an optimally tuned hybrid (PBE-based) run on barium strontium niobium oxide (Ba3SrNb2O9) [P63/m] finished: tuned share of exact exchange at short range = 23.4 %, spread of the Wannier function that it's tuned on = 1.46 Å²
an optimally tuned hybrid (PBE-based) run on barium titanium oxide (Ba4TiO6) [R-3c] finished: tuned share of exact exchange at short range = 21.7 %, spread of the Wannier function that it's tuned on = 1.76 Å²
an optimally tuned hybrid (PBE-based) run on CuHgTeI [Pna21] finished: tuned share of exact exchange at short range = 26.9 %, spread of the Wannier function that it's tuned on = 0.68 Å²
an optimally tuned hybrid (PBE-based) run on Ag2HgSiTeS3 [Cm] finished: tuned share of exact exchange at short range = 29.5 %, spread of the Wannier function that it's tuned on = 2.96 Å²